Calculated properties

formula  symmetry  method  remark  net moment [μB/formula unit]
TiCo2InN  P4/mmm  PBE  another spin order may be lower  2.49